DFT results

According to r2SCAN+rVV10 with HSE06 band edges, the vanadium ditelluride/WSSe monolayer (S side down) junction (remark: this method failed a lab check: a barrier's change between two contacts, against spectra) has an n-SBH of 0.850 eV and a p-SBH of 1.08 eV.
At the r2SCAN with HSE06 band edges level, cadmium sulfide (0001) with a hafnium diboride overlayer (remark: this method failed a lab check: a barrier's change between two contacts on one III–V crystal; this method failed a lab check: a barrier's change between two nitrides or other such compounds on Si or Ge) shows an n-SBH of 0.642 eV and a p-SBH of 1.52 eV.
At the r2SCAN+rVV10 with HSE06 band edges level, the niobium carbide (100)/phosphorene monolayer junction (remark: this method failed a lab check: a barrier's change between two contacts, against spectra) shows an n-SBH of 0.180 eV and a p-SBH of 1.34 eV.
At the r2SCAN with HSE06 band edges level, Pd3B on AlSb(001) (remark: this method failed its lab check) shows an n-SBH of 1.02 eV and a p-SBH of 0.56 eV.
At the r2SCAN with HSE06 band edges level, gallium nitride (000-1) with a MgEr overlayer (remark: this method failed its lab check; 4f levels left out) shows an n-SBH of 0.75 eV and a p-SBH of 2.40 eV.
According to r2SCAN+rVV10 with HSE06 band edges, a molybdenum dioxide (100) (P4_2/mnm)/ruthenium diarsenide (010) (Pnnm) stack (remark: this method failed a lab check: a barrier's change between two metals on one substrate) has an n-SBH of -0.03 eV and a p-SBH of 1.03 eV.
According to r2SCAN with HSE06 band edges, NbPd3 on AlN(0001) (remark: this method failed its lab check) has an n-SBH of 3.18 eV and a p-SBH of 2.43 eV.
At the r2SCAN+rVV10 with HSE06 band edges level, the hafnium nitride (100)/gallium selenide monolayer junction (remark: the sheet didn't stay whole; this method failed a lab check: a barrier's change between two contacts, against spectra) shows an n-SBH of 0.911 eV and a p-SBH of 2.08 eV.
At the r2SCAN+rVV10 with HSE06 band edges level, an aluminum(111) (Fm-3m)/cesium zirconium chloride (110) (Fm-3m) stack, fit 2 (remark: this method failed a lab check: a barrier's change between two metals on one substrate) shows an n-SBH of 0.627 eV and a p-SBH of 4.30 eV.
According to r2SCAN with hybrid band edges, amorphous Al0.5B0.5O0.33N0.78 on Si (remark: a learned potential made the glass; this method failed its lab check) has an electron barrier height of 2.005 eV and a hole barrier height of 2.148 eV.
According to r2SCAN+rVV10 with HSE06 band edges, a PdCu3(100) (Pm-3m)/BiGaO3(001) (Pcca) stack (remark: this method failed a lab check: a barrier's change between two metals on one substrate) has an n-SBH of 0.42 eV and a p-SBH of 2.52 eV.
According to r2SCAN with HSE06 band edges, gallium nitride (000-1) with a rhenium overlayer (remark: this method failed its lab check) has an n-SBH of 0.57 eV and a p-SBH of 2.58 eV. Experiment gives Re on GaN a Schottky barrier for electrons of 1.06 eV (n-type, chemically cleaned, air-exposed, C-V).
At the r2SCAN+rVV10 with HSE06 band edges level, the rhenium(0001)/platinum ditelluride monolayer junction (remark: this method failed a lab check: a barrier's change between two contacts, against spectra) shows an n-SBH of 0.891 eV and a p-SBH of -0.240 eV.
According to r2SCAN+rVV10 with HSE06 band edges, an iron carbide (110) (Pnma)/SiC2N4(111) (Pn-3m) stack (remark: this method failed a lab check: a barrier's change between two metals on one substrate) has an n-SBH of 3.01 eV and a p-SBH of 2.55 eV.
At the r2SCAN with hybrid band edges level, an a-Zr0.7Tm0.3O1.85/4H-SiC stack (remark: a learned potential made the glass; this method failed a lab check: barrier for electrons; 4f levels left out) shows an electron barrier height of 0.375 eV.
At the r2SCAN with HSE06 band edges level, O-terminated diamond(001) with a MnPt3 overlayer (remark: this method failed its lab check) shows an n-SBH of 1.74 eV and a p-SBH of 3.55 eV.
According to r2SCAN+rVV10 with HSE06 band edges, a tetrapalladium sulfide (110) (P-42_1c)/lead(II) oxide (100) (Pbcm) stack (remark: this method failed a lab check: a barrier's change between two metals on one substrate) has an n-SBH of 0.96 eV and a p-SBH of 1.94 eV.
At the r2SCAN with hybrid band edges level, an a-GaNdO3/silicon stack (remark: a learned potential made the glass; this method failed its lab check; 4f levels left out) shows an electron barrier height of 1.195 eV and a hole barrier height of 2.85 eV.
According to r2SCAN+rVV10 with HSE06 band edges, a dirhodium phosphide (111) (Fm-3m)/MgBe2N2(0001) (P-3m1) stack (remark: this method failed a lab check: a barrier's change between two metals on one substrate) has an n-SBH of 3.98 eV and a p-SBH of 1.45 eV.
According to r2SCAN+rVV10 with HSE06 band edges, P63/mmc Ti(0001) on Pnma Ca2SiO4(010) (remark: this method failed a lab check: a barrier's change between two metals on one substrate) has an n-SBH of 1.05 eV and a p-SBH of 4.88 eV.
At the r2SCAN+rVV10 with HSE06 band edges level, monolayer MoS2 on Ti(0001) (remark: the sheet didn't stay whole; this method failed a lab check: a barrier's change between two contacts, against spectra) shows an n-SBH of 0.815 eV and a p-SBH of 1.26 eV.
According to HSE, NiSi(010)/Si(001) contact with Sn dopant atoms on interfacial Si sites (1.69×10¹⁴ cm⁻²) (remark: an idealized interface; the same calculation in r2SCAN failed its lab check) has an n-type Schottky barrier height of 0.64 eV and a Schottky barrier height for holes of 0.51 eV.
At the r2SCAN+rVV10 with HSE06 band edges level, a PtSb(10-10) (P6_3/mmc)/hafnium oxide (10-1) (P2_1/c) stack (remark: this method failed a lab check: a barrier's change between two metals on one substrate) shows an n-SBH of 2.73 eV and a p-SBH of 2.93 eV.
At the r2SCAN+rVV10 with HSE06 band edges level, a tantalum monoboride (010) (Cmcm)/InGaP2(112) (P-4m2) [zincblende (110)] stack (remark: this method failed a lab check: a barrier's change between two metals on one substrate) shows an n-SBH of 0.915 eV and a p-SBH of 0.866 eV.